First-principles data

Rb2YPaSe4 (space group P2/m) was studied in r2SCAN+rVV10, where its density of electronic states at ε_F equals 0.43 per eV per atom.
Within r2SCAN+rVV10, C₄H₁₄N₂O₁₁S₂U (space group C2/c, monoclinic) is found to have a ⟨q_Bader⟩(N) of -1.12 e, a ⟨q_Bader⟩(H) of 0.30 e, a ⟨q_Bader⟩(U) of 3.14 e, a ⟨q_Bader⟩(C) of 0.28 e, a ⟨q_Bader⟩(O) of -1.31 e and a ⟨q_Bader⟩(S) of 4.08 e.
Li2NbN2F (space group P-3m1) was studied in HSE06, where its magnetic moment per atom equals 0.00 μB/atom.
Within r2SCAN, potassium tetrafluoroargentate (KAgF₄) (space group I4/mcm, tetragonal) is found to have a B_0 of 28 GPa.
Within r2SCAN, Ag1 F6 Na1 Zn2 (space group C2/c, monoclinic) is found to have a principal component of the electric field gradient at the zinc site of -4.97 ×10²¹ V/m², an electric field gradient asymmetry η at the zinc nucleus of 0.97, a Zn quadrupolar coupling constant C_Q (absolute value) of 14.7 MHz and a highest-frequency Zn NQR line of 3.90 MHz.
Ir2 Ti2 Y1 (space group I4/mmm, tetragonal) was studied in SevenNet-l3i5 (machine-learned potential) (remark: doubtful: it relaxed to a cell whose proportions differ from the given one's by over 8%), where its lowest Γ-point phonon frequency excluding acoustic modes (imaginary reported as negative) equals 63.74 cm^-1.
Vanadium on the Zn site in calcium zinc oxysulfide (CaZnOS) (space group P6₃mc, hexagonal) was studied in r2SCAN with HSE06 band edges (remark: further charges may be stable), where its (3+/2+) triple donor level below the conduction band equals 3.99 eV, its (2+/1+) double donor level above the valence band equals 0.75 eV, its (2+/1+) double donor level below the conduction band equals 3.30 eV, its (1+/0) donor level above the valence band equals 2.64 eV and its (1+/0) donor level below the conduction band equals 1.40 eV.
Within HSE06+D3, N1 O5 P1 (space group Cc, monoclinic) is found to have a magnetic moment per atom of 0.00 μB/atom.